DFT results

- rhombohedral InAlS3 (space group R32): DFT (PBEsol) cell volume V (hexagonal axes) 583.7 Å³, number of atoms in the cell 30
- Ga2B4O9 (space group C2/m): r2SCAN meta-GGA unit cell volume 328.8 Å³, number of formula units Z 2
- tetragonal CaLa4HgSe8 (space group I-4): DFT (PBE) volume of the conventional unit cell 751.9 Å³, number of atoms in the cell 28
- monoclinic AgPt5 (space group C2/m): DFT (PBEsol) unit cell volume 182.6 Å³, number of formula units Z 2
- rhombohedral GaAlB2N4 (space group R3m): optB86b-vdW cell volume V (hexagonal axes) 203.0 Å³, number of formula units Z 3, volume per atom 8.457 Å³
- hexagonal KAgSe (space group P6_3/mmc): r2SCAN+rVV10 conventional cell volume 158.5 Å³, number of atoms in the cell 6
- rhombohedral ZrMoCN (space group R3m): DFT (PBE) cell volume (hexagonal axes, 12 atoms) 136.1 Å³, volume per atom 11.35 Å³
- BaAu2In (space group R-3m): DFT-LDA conventional cell volume (hexagonal axes, Z = 3) 312.1 Å³, volume per atom 26.01 Å³
- rhombohedral Fe2Cr3Se8 (space group R3m): optB88-vdW cell volume V (hexagonal axes, 39 atoms) 836.1 Å³
- trigonal ordered Sn0.25Si0.625Ge0.125 (space group P3m1): DFT (PBE) cell volume V 195.8 Å³, number of atoms in the cell 8
- monoclinic Ta3WSi8 (space group C2): DFT (PBEsol) unit cell volume 346.5 Å³, number of formula units Z 2
- 1T-NbTe2: HSE06+D3(BJ) unit-cell volume (3 atoms) 71.66 Å³, volume per atom 23.89 Å³
- orthorhombic Ba2SrGe2Si2Se (space group Ima2): r2SCAN+rVV10 volume of the unit cell 935.7 Å³, number of atoms in the cell 32, volume per atom 29.24 Å³
- hexagonal MoNb5N6 (space group P-62m): rMS-RPBEl unit-cell volume (Z = 1) 126.4 Å³
- monoclinic Pb3Hf2TiO9 (space group Pm): MACE-MPA-0+D3(BJ) (machine-learned potential) unit cell volume 208.1 Å³, number of atoms in the cell 15
- rhombohedral RuPdSi4 (space group R-3m): MACE-MPA-0 (machine-learned potential) (remark: doubtful: it relaxed to a cell whose proportions differ from the given one's by over 8%) unit cell volume (hexagonal axes, Z = 6) 570.1 Å³